DFT results

Task: estimate the DFT-r2SCAN result for Mg3CoAl3Ge2 in P-62m.
Answer: hull distance 125 meV/atom, E_coh per atom 3.37 eV atom⁻¹, DOS at the Fermi level 0.22 per eV per atom, unrenormalised electronic heat capacity coefficient 4.59 mJ/(mol K²) and density 3.96 g/cm³